DFT results

We ran r2SCAN+rVV10 on MgPd4P2 (space group No. 65) and found that its total magnetic moment is 0.00 μB/formula unit. We ran r2SCANh on Ti16Sn8O47Te (space group Cm) and found that its magnetic moment is 0.00 μB per formula unit. We ran mBEEF on UIr2 (space group Fd-3m) and found that its total spin moment is 1.53 μB per formula unit. We ran PBE+U on V2Mo4InO17 (space group No. 164) (remark: another spin order may be lower) and found that its net moment is 1.01 μB/formula unit.